yttrium copper germanide (YCu2Ge2) (I4/mmm) | r2SCAN | magnetic moment: 0.00 μB/atom
La-Pt-Sn compound La3Pt2Sn3 (Cmcm) | r2SCAN | density: 9.19 g/cm³ | energy above competing phases: 13 meV/atom | cohesive energy: 5.20 eV/atom | states at Fermi level: 0.33 per eV per atom
ε-Ti2N, ε_biax = +2.4% in the (001) plane | PBE | calculated band gap: 0.00 eV
Cs2TiTe3 (Cmcm) | PBE | magnetic moment: 0.00 μB/atom
rubidium tungsten oxide (Rb2W2O7) (P21/c) | r²SCAN with independent particles and HSE06's gap | electronic permittivity by independent particles: 3.95 | Abbe number: 25.8 | spread of the onset of absorption between polarisations: 0.45 eV | absorption coefficient at 589 nm: 0.00 per μm
Li-Pt-Bi compound Li3Pt2Bi2 (Pmn21) | r²SCAN+rVV10, for the best-conducting or the mean polarisation (remark: above a zero of ε1 at 2.47 eV that is too damped to count) | energy of the lowest plasmon for the best-conducting or the mean polarisation: 13.66 eV
MgSeO3·H2O (Pmn21) | r²SCAN+rVV10 | volume: 11.9 Å³/atom
thallium molybdenum fluoride (TlMoF4) (I41md) | a study of an altermagnet's splitting in HSE06 (with r²SCAN+U's k-mesh correction) | mean altermagnetic splitting in HSE06: 0.027 eV